At the r2SCAN meta-GGA level, Co2Pt in I4/mmm, no. 139 shows an unscreened free-electron (Drude) plasma energy of 7.07 eV, a minimum principal-axis bare plasma energy ħω_p,min of 6.41 eV, a −ε1/ε2 at 633 nm of 0.51, a fraction of incident sunlight absorbed by an opaque specimen of 28 %, a visible transmittance T_vis at a film thickness of 10 nm of 17 % and a width of the energy range where the principal components of Re ε differ in sign of 0.00 eV.